Calculated properties

Crystal	Space group	Method	Result
PdSbAs2	C2/m	r2SCAN	As quadrupolar coupling constant CQ (absolute value) 67.2 MHz; highest NQR transition frequency for As 35.2 MHz
CsCF5	Amm2	r2SCAN	electron effective mass for density of states calculations 0.61 m₀; CB effective density of states at 300 K 1.2e+19 cm⁻³; energy separation to the next conduction band 2.12 eV; hole effective mass mh* 4.3 m₀; valence band DOS mass 11 m₀; VB effective density of states at 300 K 8.7e+20 cm⁻³